First-principles data

tetragonal CuInSe2(101) covered by stannite Ag2ZnSnS4(103)
functional: r²SCAN+rVV10
work of separation: 0.727 J/m2
d_min (film–substrate): 2.22 Å
dipole potential step across the interface: 0.407 eV

Pmmn Cu3Al(021) on Pnma BaCu2S2(100)
functional: r²SCAN+rVV10
remark: this method failed a lab check: work of separation
work of separation: 1.89 J/m2

tetragonal CdSnP2(110) covered by Heusler Co2MnSn(110)
functional: r²SCAN+rVV10
remark: this method failed a lab check: work of separation
work of separation: 2.28 J/m2

monoclinic HfO2(11-1) covered by CrB-type NiB(010), lattice match 2
functional: r²SCAN+rVV10
remark: this method failed a lab check: work of separation
work of separation: 0.966 J/m2

cubic NaCl(100) covered by monoclinic ZrTe3(001)
functional: r²SCAN+rVV10
remark: this method failed a lab check: work of separation
work of separation: 0.255 J/m2

SiO2(001) [I-42d] covered by cubic BAs(110)
functional: r²SCAN+rVV10
work of separation: 0.74 J/m2
d_min (film–substrate): 1.44 Å
dipole potential step across the interface: 0.11 eV

cubic PbS(100) covered by orthorhombic Ru4Si3(001)
functional: r²SCAN+rVV10
remark: this method failed a lab check: work of separation
work of separation: 1.68 J/m2

hexagonal K3P(10-10) covered by hexagonal ZnO(11-20)
functional: r²SCAN+rVV10
work of separation: 0.89 J/m2
d_min (film–substrate): 2.24 Å
dipole potential step across the interface: 2.35 eV

orthorhombic RuAs2(101) covered by rhombohedral AgScO2(01-12)
functional: r²SCAN+rVV10
work of separation: 1.33 J/m2
d_min (film–substrate): 1.92 Å
dipole potential step across the interface: -0.821 eV

wurtz-stannite Cu2ZnSiS4(010) covered by trigonal CaCd2P2(0001)
functional: r²SCAN+rVV10
work of separation: 0.68 J/m2
d_min (film–substrate): 2.16 Å
dipole potential step across the interface: -0.56 eV

cubic InSb(100) covered by cubic PbS(100)
functional: r²SCAN+rVV10
work of separation: 0.502 J/m2
d_min (film–substrate): 2.66 Å

trigonal CaMg2Sb2(0001) covered by tetragonal CaHI(001)
functional: r²SCAN+rVV10
work of separation: 0.261 J/m2
d_min (film–substrate): 3.15 Å
dipole potential step across the interface: -0.584 eV